DFT results

| compound | symmetry | case | method | remark | result |
|---|---|---|---|---|---|
| zircon-type hafnium silicate | - | Al(Si) | DD-RSH-CAM | further charges may be stable | PL FWHM (300 K, electron capture, initial charge 0) 0.80 eV |
| Ba4 N4 Ti1 | P-1 | C(N), Wyckoff position 2i (0.08, 0.64, 0.14) | r2SCAN with HSE06 band edges | - | emission linewidth at 300 K for hole capture by the -1 charge state 0.35 eV |
| ordered Mg0.5Zn0.5Se | P-4m2 | Se(i) | r2SCAN+rVV10 with HSE06 band edges | further charges may be stable | PL FWHM (300 K, electron capture, initial charge +1) 0.29 eV |
| BaCa2(CO3)2F2 | Cmcm | K on Ba's site | r2SCAN with HSE06 band edges | further charges may be stable | PL FWHM (300 K, electron capture, initial charge 0) 0.78 eV |
| Ba2 Hf3 O8 | C2/m | Vac(Ba) | r2SCAN with HSE06 band edges | - | PL FWHM (300 K, electron capture, initial charge -1) 0.74 eV |
| Ba3Lu4O9 | R3 | Cl on O's site, site 9b at 0.11 0.76 0.47 | HSE06 | further charges may be stable | emission linewidth at 300 K for hole capture by the 0 charge state 0.53 eV |
| MgBeSn2P4 | I-4 | P vacancy | r2SCAN with HSE06 band edges | - | emission linewidth at 300 K for hole capture by the -1 charge state 0.26 eV |
| Br3 C1 Li1 N2 Sr2 | Fd-3m | Sr(Li) | r2SCAN with HSE06 band edges | further charges may be stable | emission linewidth at 300 K for hole capture by the 0 charge state 0.50 eV |
| B6 Ba3 O16 Si2 | P-1 | Si(B), Wyckoff position 2i (0.32, 0.76, 0.3) | r2SCAN with HSE06 band edges | - | emission linewidth at 300 K for hole capture by the -2 charge state 0.75 eV |
| Br6 Ca1 Li1 Y1 | P-31c | Cr(Li) | r2SCAN+rVV10 with HSE06 band edges | - | emission linewidth at 300 K for hole capture by the 0 charge state 0.48 eV |
| alpha-germanium telluride | R3m | Zr(Ge) | r2SCAN+rVV10 with HSE06 band edges | further charges may be stable | emission linewidth at 300 K for hole capture by the +1 charge state 0.17 eV |
| cuprous aluminum tetrachloride | P-42c | Mg(Cu) | r2SCAN with HSE06 band edges | - | emission linewidth at 300 K for hole capture by the -1 charge state 0.58 eV |
| Ni2 O7 Sc2 | Fd-3m | Vac(O), Wyckoff site 48f, x = 0.34, y = 0.12, z = 0.12 | r2SCAN with HSE06 band edges | - | PL FWHM (300 K, electron capture, initial charge +2) 0.26 eV |
| molybdenum trioxide | Pna2_1 | O(i) | r2SCAN with HSE06 band edges | - | emission linewidth at 300 K for hole capture by the 0 charge state 0.68 eV |
| ordered Ga0.25Al0.75N | Pm | Ho(Ga) | r2SCAN with HSE06 band edges | - | PL FWHM (300 K, electron capture, initial charge +1) 0.50 eV |
| O6 Sn1 Ta2 | C2/c | F(O), Wyckoff site 8f, x = 0.07, y = 0.08, z = 0.59 | r2SCAN with HSE06 band edges | further charges may be stable | emission linewidth at 300 K for hole capture by the 0 charge state 0.58 eV |
| ordered GaSb0.125As0.875 | F-43m | Sb(Ga), 16e site (0.62, 0.62, 0.62) | HSE06 | further charges may be stable | emission linewidth at 300 K for hole capture by the +1 charge state 0.24 eV |
| gallium(II) sulfide | P-6m2 | Cl(S), 2i, frac. coords. 2/3 1/3 0.15 | r2SCAN+rVV10 with HSE06 band edges | - | emission linewidth at 300 K for hole capture by the 0 charge state 0.43 eV |
| Al2 Ge1 O6 Sr1 | C2/c | F(O), Wyckoff site 8f, x = 0.18, y = 0.02, z = 0.08 | r2SCAN with HSE06 band edges | further charges may be stable | emission linewidth at 300 K for hole capture by the 0 charge state 0.93 eV |
| fergusonite yttrium niobate | - | Fe(Nb) | r2SCAN with HSE06 band edges | - | PL FWHM (300 K, electron capture, initial charge -1) 0.76 eV |
| Ge1 Mg6 O8 | Fm-3m | Ge(i) | r2SCAN with HSE06 band edges | further charges may be stable | emission linewidth at 300 K for hole capture by the 0 charge state 0.75 eV |
| Bi2 Mg1 O4 | C2/m | Mg(Bi) | r2SCAN with HSE06 band edges | - | PL FWHM (300 K, electron capture, initial charge 0) 0.71 eV |
| potassium tritelluride | Pnma | O(Te), on the 4c site with fractional coordinates (0.24, 0.25, 0.79) | r2SCAN+rVV10 with HSE06 band edges | further charges may be stable | PL FWHM (300 K, electron capture, initial charge +1) 0.31 eV |
| cubic yttrium oxide | - | Be(Y), site 8a: 0 0 0 | HSE06 | - | PL FWHM (300 K, electron capture, initial charge 0) 0.68 eV |
| O7 Pb1 Ti3 | P2_1/m | Vac(O), 2e site (0.83, 0.25, 0.94) | r2SCAN with HSE06 band edges | further charges may be stable | emission linewidth at 300 K for hole capture by the 0 charge state 0.47 eV |
| Hf7TiO16 | P1 | Al on Hf's site, site 1a at 0.01 0.52 0.06 | r2SCAN with HSE06 band edges | further charges may be stable | PL FWHM (300 K, electron capture, initial charge 0) 0.71 eV |
| Ca1 Hf1 O7 Ti2 | P-1 | Hf(Ca), Wyckoff position 2i (0.25, 0.5, 0.5) | r2SCAN with HSE06 band edges | further charges may be stable | emission linewidth at 300 K for hole capture by the +1 charge state 0.65 eV |
| rutile MgF2 | P42/mnm | interstitial Cu | HSE06 | - | PL FWHM (300 K, electron capture, initial charge +2) 0.95 eV |
| Ag2 Mg1 S1 Se3 Si1 | Cm | Ni(Mg) | r2SCAN with HSE06 band edges | - | emission linewidth at 300 K for hole capture by the -1 charge state 0.25 eV |
| B3 F1 Mg5 O9 | Pnma | Si(B), 8d site (0.07, 0.58, 0.04) | r2SCAN with HSE06 band edges | - | emission linewidth at 300 K for hole capture by the -1 charge state 1.03 eV |
| lutetium gallium garnet | Ia-3d | Mn(Ga), 24d site (0.38, 0, 0.25) | r2SCAN with HSE06 band edges | - | emission linewidth at 300 K for hole capture by the 0 charge state 0.70 eV |
| O4 Y2 Zn1 | C2/m | O(i) | r2SCAN with HSE06 band edges | - | PL FWHM (300 K, electron capture, initial charge -1) 0.67 eV |